formula & symmetry & theory & result \\
\hline
InAlO3 & R32, #155 & MACE-MPA-0 (machine-learned potential) & conventional cell volume (hexagonal axes, 30 atoms) 325.4 Å³ \\
YbRuIn2 & Cmcm, #63 & MACE-MPA-0 (machine-learned potential) & conventional cell volume 356.7 Å³; number of formula units Z 4 \\
Sc2Pb & P63/mmc, #194 & DFT (PBE) & conventional cell volume 142.1 Å³; number of atoms in the cell 6; volume per atom 23.68 Å³ \\
CuPdNi2 & P2/m, #10 & EAM (force field) & conventional cell volume 49.05 Å³; number of atoms in the cell 4; volume per atom 12.26 Å³ \\
HfAu2Al & Fm-3m & PET-OMAD-S (machine-learned potential) & conventional cell volume (16 atoms) 279.3 Å³ \\
AuAlCl4 & P-42c, #112 & HSE06+D3 & conventional cell volume 318.5 Å³; number of formula units Z 2; volume per atom 26.54 Å³ \\
CaAgSeI & R-3m, #166 & r2SCAN+rVV10 & conventional cell volume (hexagonal axes) 694.8 Å³; number of atoms in the cell 24 \\
Pt4CoZn3 & Fmmm, #69 & SevenNet-l3i5 (machine-learned potential) & conventional cell volume 461.3 Å³; number of atoms in the cell 32; volume per atom 14.41 Å³ \\
CdHg3Zn2O6 & P3m1, #156 & SevenNet-l3i5 (machine-learned potential) & conventional cell volume (12 atoms) 193.3 Å³; volume per atom 16.11 Å³ \\
Bi3SbS6 & P21/m, #11 & r2SCAN+rVV10 & conventional cell volume (Z = 2) 519.0 Å³; volume per atom 25.95 Å³ \\
Bi2Te2S & C2/m & SCAN+rVV10 & conventional cell volume (10 atoms) 316.1 Å³ \\
vanadium diselenide (VSe2) & P-6m2, #187 & r2SCAN+rVV10 & conventional cell volume (Z = 4) 246.4 Å³; volume per atom 20.53 Å³ \\